Computed values

crystal  symmetry  functional  remark  formation enthalpy [eV/atom]
NbMo2CN2  P-6m2, no. 187  GGA-PBEsol  -  -0.74
SiTiN2  P4/nmm, no. 129  GGA-PBEsol  -  -1.00
HgFeF6  P-1, no. 2  r²SCAN+U+rVV10  -  -1.93
Bi2Sb4Te9  P-3m1  DFT-LDA  doubtful: it includes the strain energy of another functional's geometry  -0.13